- BiCuO3 (space group R3c, No. 161): r2SCAN+U largest altermagnetic splitting 0.30 eV, mean altermagnetic splitting 0.049 eV, lead of the best altermagnetic order over the best other 95.7 meV per magnetic atom